Calculated properties

Within r²SCAN, V3Mo2Pd in P4/mmm, No. 123 is found to have a DOS at the Fermi level of 0.73 per eV per atom.
Within r²SCAN, Heusler ScPt2In is found to have a DOS at the Fermi level of 0.43 per eV per atom.